Calculated properties

a-Ge50S21Se16Te13; r2SCAN with HSE06's shift (remark: a learned potential made the glass); n (λ = 1550 nm): 3.880